Calculated properties

- GdMnFeSi₂ (I-4m2): GGA-PBEsol (remark: other calculations of this phase find no net moment) net magnetic moment 9.70 μB per formula unit
- CsRbFeI4 (P-1): r2SCAN+U+rVV10 net magnetic moment 0.00 μB per formula unit
- BaGe2 (P4332): r²SCAN net magnetic moment 0.00 μB per formula unit
- KBiTeS (F-43m): r2SCAN+rVV10 net magnetic moment 0.00 μB per formula unit
- TaMnP (Pnma): GGA-PBE net magnetic moment 0.00 μB per formula unit
- MnNb₂O₆ (P4₂/mnm): r²SCAN net magnetic moment 0.00 μB per formula unit
- Y₄IrIn (F-43m): GGA-PBEsol net magnetic moment 0.00 μB per formula unit
- Co3Ga2 (P4/mmm): GGA-PBEsol (remark: doubtful) net magnetic moment 2.07 μB per formula unit
- Os2HfGe (Fm-3m): r²SCAN net magnetic moment 0.00 μB per formula unit
- PtNi₆Zn₂ (C2/m): HISS (remark: another spin order may be lower) net magnetic moment 4.86 μB per formula unit
- YCuAu₂ (Pmmn): r2SCAN+rVV10 net magnetic moment 0.00 μB per formula unit
- LiY (C2/m): r²SCAN (remark: the magnetic order is undecided) net magnetic moment 0.00 μB per formula unit
- Na₇CuOs₄Ta₄O₂₄ (R3): r2SCAN+U net magnetic moment 0.00 μB per formula unit
- AgCu₂IrCl₈ (P-1): r2SCAN+U net magnetic moment 0.00 μB per formula unit
- Mn₅FeC₃ (P2₁): r²SCAN net magnetic moment 15.26 μB per formula unit
- Co₄B₃ (C2/c): GGA-PBE (remark: other calculations of this phase find no net moment) net magnetic moment 1.25 μB per formula unit
- Nb₂Ni₃Pt₃ (R32): r²SCAN net magnetic moment 0.00 μB per formula unit
- Li₂VF₅ (C2/c): r2SCAN+U net magnetic moment 0.00 μB per formula unit
- LiCuScF₆ (P4₂nm): r2SCAN+U net magnetic moment 0.00 μB per formula unit
- Zr4Cr3C2N5 (R3m): r²SCAN (remark: another spin order may be lower) net magnetic moment 7.72 μB per formula unit
- Sr₃MnVO₇ (Amm2): PBE+U (remark: another spin order may be lower) net magnetic moment 4.00 μB per formula unit
- BaNi₃Zn₅ (Cmcm): r2SCAN+rVV10 net magnetic moment 0.00 μB per formula unit
- MoSe2 (R3m): HSE06+D3 net magnetic moment 0.00 μB per formula unit
- CaTiAsI (Pmm2): revPBE (remark: another spin order may be lower) net magnetic moment 2.0 μB per formula unit
- CsNbTe3 (P63mc): r2SCAN+rVV10 net magnetic moment 0.00 μB per formula unit
- RbN (P4/nmm): r²SCAN net magnetic moment 0.00 μB per formula unit
- FeBi₂ (I4/mcm): r²SCAN net magnetic moment 0.00 μB per formula unit
- InClF₂ (P3₂21): r2SCAN+rVV10 net magnetic moment 0.00 μB per formula unit
- ScTaO4 (P-421m): r²SCAN net magnetic moment 0.00 μB per formula unit
- FePt₃Ni₈ (P2/m): r2SCAN-L (remark: another spin order may be lower) net magnetic moment 9.69 μB per formula unit
- Ti₅MnFe₆ (Immm): r²SCAN net magnetic moment 8.26 μB per formula unit
- Cr₃NiSb₄ (P-3m1): GGA-PBEsol net magnetic moment 8.26 μB per formula unit